DFT results

intermetallic AgNiCu$_{2}$ (No. 166) | DFT (PBEsol) | unit cell volume (hexagonal axes) 150.6 Å³ | number of atoms in the cell 12
rock-salt InSb (No. 225) | PET-OMat-S (machine-learned potential) | unit cell volume 232.4 Å³ | number of formula units Z 4 | volume per atom 29.05 Å³